Computed values

CeCdZr₃N₆ (#36)
functional: r²SCAN
total spin moment: 0.00 μB/formula unit

Fe₄SnSi₃ (#146)
functional: GGA-PBEsol
remark: another spin order may be lower
total magnetic moment: 3.98 μB/formula unit

Ra₆Ru₃O₁₂Cl₂ (#164)
functional: r²SCAN
net moment: 0.00 μB/formula unit

Hf₂(CN₂)N₂ (#164)
functional: rev-vdW-DF2
total spin moment: 0.00 μB per formula unit

ThCr2Si2-type ErFe₂Ge₂ (#139)
functional: r²SCAN
magnetic moment per formula unit: 7.33 μB

KV₂(PO₄)₃ (#9)
functional: r²SCAN+U
magnetic moment: 2.00 μB/formula unit

SrBiMn₂O₆ (#8)
functional: r²SCAN+U
magnetic moment: 7.0 μB per formula unit

SrCoNiP₂ (#119)
functional: OFR2
remark: other calculations of this phase find no net moment
net moment: 1.00 μB per formula unit

KBa₃V₄O₁₂ (#47)
functional: PBE+U
remark: another spin order may be lower
total spin moment: 3.0 μB per formula unit

CuFeSeTe (#25)
functional: LDA (VWN)
total spin moment per formula unit: 0.00 μB

ScZrAs₂ (#141)
functional: r²SCAN
net magnetic moment: 0.00 μB per formula unit

ZrCoIrGa (#216)
functional: r²SCAN
net magnetic moment: 0.00 μB/formula unit

Ba₂BiNbO₆ (#148)
functional: HSE
net moment: 0.00 μB per formula unit

Cs4CaF6 (R-3m)
functional: r²SCAN
net moment: 0.00 μB per formula unit

Y4Ir7Ge6 (Im-3m)
functional: r²SCAN
magnetic moment: 0.00 μB/formula unit

Pd₄AgAl (#12)
functional: r²SCAN
net magnetic moment: 0.00 μB per formula unit